First-principles data

formula & symmetry & functional & κ_L along the highest-κ_L direction (BTE, HSE06, 600 K) [W/(m·K)] \\
\hline
Sr6HfO8 & Fm-3m, #225 & DFT-HSE06 & 2.37 \\